Simulation summary

When Rb2PdSe2 (Immm) is calculated with r2SCAN+rVV10, the rms displacement at 298 K (Rb, a) is 0.141 Å, the rms displacement at 298 K (Rb, b) is 0.145 Å, the rms displacement at 298 K (Rb, c) is 0.137 Å, the rms displacement at 298 K (Pd, a) is 0.087 Å, the rms displacement at 298 K (Pd, b) is 0.097 Å and the rms displacement at 298 K (Pd, c) is 0.119 Å.

We ran r2SCAN+rVV10 with HSE06 band edges on the Th3N4(0001)/LuVO4(110) interface and found that its valence offset (film less substrate) is 3.34 eV and its conduction offset (film less substrate) is 1.15 eV.

When K2GeVF6 (P-1, triclinic) is calculated with r2SCAN+SOC, the magnetic anisotropy constant is 0.0007 MJ/m³ and the spin magnetisation is 0.23 T.

We ran AMSET (on HSE06's bands) on Mg5SiAs2 (R-3m, rhombohedral) (wavelength: 850, thickness: 600, diameter: 5, bias: 1.2, gap: HSE06, bands: hse06) and found that its mobility of electrons in the photodiode is 156.6 cm²/(V s) and its mobility of holes in the photodiode is 25.1 cm²/(V s).

We ran HSE06+SOC on positive charge carriers (holes) in Ag3AsS3 (R3c, rhombohedral) and found that its Seebeck coefficient at 300 K (doping 1e+18 per cm³) is 417 μV/K, its Seebeck coefficient at 300 K (doping 1e+19 per cm³) is 225 μV/K and its Seebeck coefficient at 300 K (doping 1e+20 per cm³) is 74 μV/K.

When Ni8RuRh2 (C2/m) is calculated with DFT-r2SCAN, the volume is 11.6 Å³/atom.

When NaCu3S2 (R-3m, rhombohedral) is calculated with LAK, the computed smallest direct gap is 0.221 eV.

When Cd4BeSe5 (I-4, tetragonal) is calculated with r2SCAN+rVV10 and r2SCAN, the mean longitudinal polar phonon is 27 meV.

We ran DFT-r2SCAN on TiPt2Zn (Pmmn, orthorhombic) and found that its interband ε2 (0.5 eV) is 30, its interband ε2 (0.75 eV) is 24, its interband ε2 (1 eV) is 28, its interband ε2 (1.25 eV) is 36, its interband ε2 (1.5 eV) is 31 and its interband ε2 (2 eV) is 25.

When CaLaCrSnO6 (Pc, monoclinic) is calculated with r2SCAN+U, the electrons per atom (filled shells, Sn 5s) is 0.6, the band centre from the valence band top (filled shells, Sn 5s) is -7.40 eV, the electrons per atom (filled shells, Sn 5p) is 0.9, the band centre from the valence band top (filled shells, Sn 5p) is -4.81 eV, the electrons per atom (filled shells, O 2p) is 5.0 and the band centre from the valence band top (filled shells, O 2p) is -2.92 eV.

When TiRu2Ni (P4/mmm) (on the lattice of WRu2Ni) is calculated with DFT-PBEsol, the net magnetic moment is 0.00 μB/atom.

We ran DFT-r2SCAN on NaBa4Al2B8O18Cl3 (P42nm, tetragonal) and found that its mean electron effective mass is 0.60 m_e.